DFT results

scheelite-type silver pertechnetate was studied in r2SCAN meta-GGA, where its ρ equals 5.52 g/cm^3, its energy relative to competing phases equals -154 meV/atom and its cohesion energy equals 4.64 eV/atom. Within r2SCAN+U, the (021) face of orthorhombic BaFe2(P2O7)F2 (Pmmn) (outermost layer O (out of OF), subsurface 2 O, F (out of OF) and P) is found to have an outward relaxation of surface O atoms relative to the slab center of 0.12 Å. a P63/mmc Ru(0001)/P63/mmc La(0001) stack was studied in r2SCAN+rVV10, where its ideal work of separation (W_sep) equals 3.70 J m-2, its minimum interfacial distance equals 2.51 Å and its work function of Ru minus that of La equals 1.66 eV. Within SevenNet-0 (machine-learned potential), orthorhombic Sc2ZnAl (Pmma) is found to have a lowest ω_opt(Γ) (< 0 if imaginary) of 23.77 cm^-1. An aluminum-on-indium antisite defect (Al_{In}) in tetragonal Ag2InAlSe4 (I-4) (growth conditions giving the lowest defect formation energy) was studied in r2SCAN+rVV10 with HSE06 band edges, where its defect formation energy at the valence band maximum (q = 0) equals 0.05 eV. Within DFT-LDA, rhombohedral LaIr3 (R-3m) is found to have a formation enthalpy of -0.49 eV/atom. Within r2SCAN meta-GGA, hexagonal Na2MgSn (P63/mmc) is found to have an elastic constant C11 of 71.9 GPa, an elastic constant C12 of 16.1 GPa, an elastic constant C13 of 6.1 GPa, an elastic constant C33 of 42.6 GPa and an elastic constant C44 of 15.0 GPa. hexagonal yttrium oxide carbodiimide (P63/mmc) (absolute temperature 300 K) was studied in r2SCAN meta-GGA, where its cubic-to-harmonic force ratio in percent at classical thermal displacements equals 15, its percentage contribution of four-phonon processes to the scattering of heat-carrying phonons equals 15 and its wave-like tunneling share of κL in percent equals 4. Within r2SCAN meta-GGA, tetragonal La2FeIr3P4 (P-4m2) is found to have a ρ of 10.1 g/cm^3. CeNi2B2C (I4/mmm) was studied in PET-OMat-S (machine-learned potential), where its lowest ω_opt(Γ) (< 0 if imaginary) equals 129.1 cm^-1. Within r2SCAN meta-GGA, monoclinic Y4Ga2O (P21/m) is found to have an average volume per atom of 24.4 Å^3/atom. orthorhombic Mg14NiAlO16 (Pmmm) was studied in r2SCAN+U, where its average Mg Bader charge equals 1.74 e, its average Ni Bader charge equals 0.63 e, its average Al Bader charge equals 2.57 e and its average O Bader charge equals -1.73 e. Zr8Te (P-6m2) was studied in r2SCAN meta-GGA, where its average volume per atom equals 23.0 Å^3/atom. orthorhombic EuBrCl (Pnma) was studied in r2SCAN+rVV10, where its K0 equals 43 GPa. Within r2SCAN meta-GGA, orthorhombic Mg2Ni2Sn (Immm) is found to have a L* of 76, a CIE a* of 4, a CIELAB b* of 0.00 and a CIELAB chroma C* of 4. Within r2SCAN meta-GGA, orthorhombic FeNi3 (Cmmm) is found to have a shear modulus of 96.2 GPa, a Young's modulus E of 250 GPa, a ν of 0.30, a ρ of 8.86 g/cm^3, a hydrostatic bulk modulus of 208 GPa and a universal anisotropy of 1.1.